First-principles data

r2SCAN meta-GGA predicts that Zn2Y2Se (R-3m) has a Vzz at the Y nucleus of -0.73 ×10²¹ V/m², a ηQ(Y) of 0.00, a Vzz at the Zn nucleus of 0.39 ×10²¹ V/m², a ηQ(Zn) of 0.00, a magnitude of the Zn quadrupole coupling constant of 1.15 MHz and a highest Zn NQR frequency of 0.346 MHz. r2SCAN meta-GGA gives Ni3Cu (Pmmm) a Vzz at the Cu nucleus of 0.40 ×10²¹ V/m², a ηQ(Cu) of 0.45, a magnitude of the Cu quadrupole coupling constant of 2.15 MHz and a highest Cu NQR frequency of 1.11 MHz. r2SCAN+rVV10 gives PdBa4TeI2 (P2/m) a Vzz at the Te nucleus of 3.12 ×10²¹ V/m² and a ηQ(Te) of 0.52. r2SCAN meta-GGA predicts that CaLaMg (I4mm) has a Vzz at the Ca nucleus of -0.39 ×10²¹ V/m², a ηQ(Ca) of 0.00, a magnitude of the Ca quadrupole coupling constant of 0.388 MHz, a highest Ca NQR frequency of 0.083 MHz, a Vzz at the La nucleus of -6.57 ×10²¹ V/m² and a ηQ(La) of 0.00. r2SCAN meta-GGA gives Al2Ir2CoFeV2 (P-4m2) a Vzz at the Al nucleus of -0.31 ×10²¹ V/m², a ηQ(Al) of 0.85, a magnitude of the Al quadrupole coupling constant of 1.09 MHz and a highest Al NQR frequency of 0.295 MHz. r2SCAN meta-GGA gives FeZn4Se5 (Cm) a Vzz at the Fe nucleus of 17.0 ×10²¹ V/m² and a ηQ(Fe) of 0.11. r2SCAN meta-GGA predicts that TlCsF3 (Fm-3m) has a Vzz at the Cs nucleus of 0.00 ×10²¹ V/m², a Vzz at the F nucleus of 9.38 ×10²¹ V/m² and a ηQ(F) of 0.00. r2SCAN+U predicts that orthorhombic perovskite TiNdO3 has a Vzz at the Ti nucleus of 6.78 ×10²¹ V/m², a ηQ(Ti) of 0.64, a magnitude of the Ti quadrupole coupling constant of 40.5 MHz and a highest Ti NQR frequency of 8.31 MHz. r2SCAN meta-GGA gives Zn2Sr3Ba (C2/m) a Vzz at the Ba nucleus of -4.53 ×10²¹ V/m², a ηQ(Ba) of 0.26, a magnitude of the Ba quadrupole coupling constant of 25.9 MHz and a highest Ba NQR frequency of 13.1 MHz. r2SCAN meta-GGA gives MnP-type PdSi a Vzz at the Si nucleus of -2.36 ×10²¹ V/m² and a ηQ(Si) of 0.21. r2SCAN meta-GGA predicts that Ag2SrF6 (Cmcm) has a Vzz at the Ag nucleus of -13.8 ×10²¹ V/m², a ηQ(Ag) of 0.21, a Vzz at the Sr nucleus of -4.50 ×10²¹ V/m², a ηQ(Sr) of 0.66, a magnitude of the Sr quadrupole coupling constant of 33.2 MHz and a highest Sr NQR frequency of 5.33 MHz. r2SCAN+rVV10 predicts that FrRbO2 (C2/c) has a Vzz at the Fr nucleus of 31.0 ×10²¹ V/m², a ηQ(Fr) of 0.86, a Vzz at the Rb nucleus of 9.07 ×10²¹ V/m², a ηQ(Rb) of 0.95, a magnitude of the Rb quadrupole coupling constant of 29.3 MHz and a highest Rb NQR frequency of 16.7 MHz.